First-principles data

r2SCAN meta-GGA run on Al4AgPt2Cu (Cmmm, orthorhombic) finished: enthalpy of formation = -0.57 eV atom⁻¹
r²SCAN, against HSE06's band edges run on Nb3PdKO9 (Pnc2, orthorhombic), K monovacancy (VK) finished: EA − EV = 0.52 eV, ionisation energy of the defect's deepest level with respect to the closer band edge = 0.52 eV
r²SCAN+rVV10 run on TlAuH2F8 (P-1) finished: distance to the convex hull = 56 meV per atom, crystal binding energy relative to isolated atoms = 3.08 eV atom⁻¹, mass per unit volume = 6.85 g cm⁻³, spin-orbit-corrected formation energy per atom = -1.582 eV atom⁻¹
r2SCAN meta-GGA run on Sr2TaIr4Ge3 (P-4m2) finished: Vzz at the Sr nucleus = 0.56 ×10²¹ V/m², EFG asymmetry parameter η at the Sr site = 0.69, modulus of the strontium nuclear quadrupole coupling e²Qq/h = 4.16 MHz, frequency of the uppermost Sr NQR line = 0.665 MHz, EFG asymmetry parameter η at the Ta site = 0.00
r2SCAN meta-GGA run on AuRhNbTi (P4mm, tetragonal) finished: width of the hyperbolic region = 0.00 eV, average imaginary part of the interband relative permittivity (800–2500 nm) = 48
HSE06 hybrid DFT run on Cr3N2 (0001) (R-3c, rhombohedral), 7.1 Å film finished: E_vac − EF = 5.67 eV
r2SCAN meta-GGA run on Hg2RhF8 (P-1) finished: net magnetic moment μ = 0.09 μ_B/atom
r²SCAN with HSE06 band edges run on SrCaC2O6 (Pmc2_1, orthorhombic), Li at the Ca position (LiCa) (remark: further charges may be stable) finished: 0–0 transition energy for electron capture starting from charge state 0 = 4.95 eV, dFC (electron capture, initial charge state 0) = 1.22 eV, avg. phonon energy (e⁻ capture at q = 0) = 70 meV, lower bound on the Huang–Rhys factor S for electron capture in charge state 0 = 17.6, configuration-coordinate crossing-point barrier for electron capture by the 0 charge state = 2.83 eV, PL peak position for radiative electron capture by the 0 charge state = 3.72 eV